[r²SCAN] Ta5Ru6Cu (Immm): wavelength at the reflectance minimum = 660 nm, reflectance at the local minimum of the reflection spectrum = 51 %
[r2SCAN with HSE06 band edges] 4H-carborundum, iron on the silicon site, 2b position, fractional coordinates 1/3, 2/3, 0.25: E(2+/+) - E_VBM = 0.35 eV, E_CBM - E(2+/+) = 2.79 eV, E(+/0) - E_VBM = 0.92 eV, E_CBM - E(+/0) = 2.22 eV, E(0/−) - E_VBM = 1.43 eV, E_CBM - E(0/−) = 1.71 eV
[r²SCAN] MgAl₂B₂₈ (magnesium aluminum boride) (P1): stiffness matrix element C45 = 4.3 GPa, stiffness matrix element C46 = 9.1 GPa, stiffness matrix element C56 = 26.0 GPa
[r²SCAN] Zr-Hg compound ZrHg₃ (Pm3̄m), (1 0 0) surface, terminated by half a layer of Hg, with ZrHg beneath: work function φ = 4.19 eV